Simulation summary

Q: What does r2SCAN give for B1 Ta1 Ti1 (Cmcm)?
A: The absorption of a small sphere in water (400 to 700 nm) is 14 μm²/μm³ and the absorption of a small sphere in water (700 to 1350 nm) is 6.3 μm²/μm³.

Task: estimate the r2SCAN result for In8 Sr3 (Immm).
Answer: absorption of a small sphere in water (400 to 700 nm) 15 μm²/μm³ and absorption of a small sphere in water (700 to 1350 nm) 5.4 μm²/μm³

Q: What does r2SCAN give for O5 P1 Pt1 (C2/c)?
A: The absorption of a small sphere in water (400 to 700 nm) is 4.2 μm²/μm³ and the absorption of a small sphere in water (700 to 1350 nm) is 13 μm²/μm³.

Task: estimate the r2SCAN result for Hf1 Sc2 Zn5 (I4/mmm).
Answer: absorption of a small sphere in water (400 to 700 nm) 14 μm²/μm³ and absorption of a small sphere in water (700 to 1350 nm) 5.4 μm²/μm³

Q: What does r2SCAN give for Mn3 Ru1 (Cmcm)?
A: The absorption of a small sphere in water (400 to 700 nm) is 12 μm²/μm³ and the absorption of a small sphere in water (700 to 1350 nm) is 4.8 μm²/μm³.

Task: estimate the r2SCAN result for ordered Zr$_{0.25}$Ti$_{0.75}$Sb (R3).
Answer: absorption of a small sphere in water (400 to 700 nm) 12 μm²/μm³ and absorption of a small sphere in water (700 to 1350 nm) 5.0 μm²/μm³

Task: estimate the r2SCAN result for La3RuAu2 (Cmmm).
Answer: absorption of a small sphere in water (400 to 700 nm) 18 μm²/μm³ and absorption of a small sphere in water (700 to 1350 nm) 6.4 μm²/μm³

Q: What does r2SCAN give for MgRuPdSn (F-43m)?
A: The absorption of a small sphere in water (400 to 700 nm) is 20 μm²/μm³ and the absorption of a small sphere in water (700 to 1350 nm) is 7.2 μm²/μm³.